Formula  Space group  Case  Method  Result
Mg3V2O8  R-3m  Ni on Mg's site, in the growth that favours it most  r²SCAN with HSE06 band edges  formation energy at the VBM for charge state +2 -1.99 eV; formation energy at the VBM for charge state -1 4.47 eV; formation energy at the VBM for charge state -2 9.79 eV
SrHgSi  P63/mmc  +0.8% uniaxial strain along [0001]  SOGGA  strain-induced change in total energy 0.264 meV per atom; tension-positive uniaxial stress 0.465 GPa
ScAsTe  P4/nmm  -  r²SCAN  optical dielectric constant (real part, 633 nm) 7.9; imaginary part of the dielectric constant at a wavelength of 633 nm 14
Sc4GeN3  P63/mmc  -  r²SCAN  net magnetic moment μ 0.0 Bohr magnetons per atom